DFT results

Calculations on Er on Cd's site in Ag2CdSnS4 (Pc) with hybrid DFT (HSE06) (remark: 4f levels left out) yield a transition level ε(+1/0) measured from the VBM of 1.56 eV and a transition level ε(+1/0) measured down from the CBM of 0.02 eV.
Calculations on F<sub>Se</sub> in NaCl-type CaSe with r²SCAN+rVV10 with HSE06 band edges yield a transition level ε(+1/0) measured from the VBM of 2.71 eV and a transition level ε(+1/0) measured down from the CBM of 0.25 eV.
Calculations on H<sub>i</sub> in BaAs<sub>2</sub>O<sub>6</sub> (C2/c, no. 15) with r²SCAN with HSE06 band edges yield a transition level ε(+1/−1) measured from the VBM of 3.39 eV and a transition level ε(+1/−1) measured down from the CBM of 1.61 eV.
With hybrid DFT (HSE06), we obtain for Co<sub>Mo</sub> in ErMoO<sub>4</sub>F (P2<sub>1</sub>/c, no. 14) (remark: 4f levels left out) a transition level ε(+1/0) measured from the VBM of 0.88 eV, a transition level ε(+1/0) measured down from the CBM of 4.36 eV, a transition level ε(0/−1) measured from the VBM of 1.83 eV, a transition level ε(0/−1) measured down from the CBM of 3.41 eV, a transition level ε(−1/−2) measured from the VBM of 2.43 eV and a transition level ε(−1/−2) measured down from the CBM of 2.81 eV.